{"formula": "Eu2Ag3Si5", "sg": "Ibam, No. 72", "xc": "PBE+U", "remark": "another spin order may be lower", "total magnetic moment per formula unit [μB]": 14.01}
{"formula": "MnVO3", "sg": "P21/c, No. 14", "xc": "r2SCAN meta-GGA", "total magnetic moment [μB per formula unit]": 0.00}
{"formula": "BaCo2N2", "sg": "I4/mcm", "xc": "r²SCAN+rVV10", "remark": "the magnetic order is undecided", "total spin moment per formula unit [μB]": 0.00}
{"formula": "CoS2 (cobalt disulfide)", "sg": "Pnnm, No. 58", "xc": "r2SCAN meta-GGA", "magnetic moment per formula unit [μB]": 1.00}
{"formula": "LiMnCrF6", "sg": "P42nm, No. 102", "xc": "r²SCAN+U", "total magnetic moment [μB per formula unit]": 0.00}
{"formula": "VSnS2Se2", "sg": "Pm", "xc": "DFT-LDA", "total spin moment [μB per formula unit]": 0.48}
{"formula": "Ba2BeF6", "sg": "P-3m1, No. 164", "xc": "HSE06 hybrid DFT", "magnetic moment [μB per formula unit]": 0.00}
{"formula": "Ba2PtCoSb2", "sg": "P-6m2, No. 187", "xc": "GGA-PBEsol", "remark": "another spin order may be lower", "total magnetic moment [μB per formula unit]": 1.56}
{"formula": "MgZnNF", "sg": "P-6m2", "xc": "r2SCAN meta-GGA", "M_tot per f.u. [Bohr magnetons]": 0.00}
{"formula": "MoB4 (molybdenum tetraboride)", "sg": "P-3m1, No. 164", "xc": "r²SCAN+rVV10", "net moment per formula unit [μB]": 0.00}
{"formula": "Ca4In2Mn2O11", "sg": "P4/mmm", "xc": "HSEsol", "remark": "not the ground state", "total spin moment [μB per formula unit]": 6.00}
{"formula": "HfZr2Ni", "sg": "Cmcm, No. 63", "xc": "r2SCAN meta-GGA", "net moment [μB/formula unit]": 0.00}